[r²SCAN] NbRh2Au in P4/mmm: energy above the hull (EAH) = 48 meV/atom, energy of cohesion = 5.57 eV/atom, D(E_F) = 0.28 per eV per atom, γ_bare = 2.68 mJ/(mol K²), density = 13.43 g/cc, ΔE_f with SOC = -0.403 eV/atom
[r2SCAN+rVV10] glassy 57SiO2–29HfO2–14PbO (mol%) (remark: a learned potential made the glass): vibrational entropy at 300 K = 2.21 k_B per atom, zero point energy E_ZP = 86.4 meV/atom
[PBEsol+DMFT] NiGeN2 in P63/mmc: linear specific heat coefficient γ = 2.840 mJ/(mol K²)
[r²SCAN] hexagonal HfTa2B6 in No. 191: energy above the hull (EAH) = 38 meV/atom, energy of cohesion = 7.42 eV/atom, D(E_F) = 0.24 per eV per atom, γ_bare = 5.04 mJ/(mol K²), density = 11.96 g/cc, ΔE_f with SOC = -0.811 eV/atom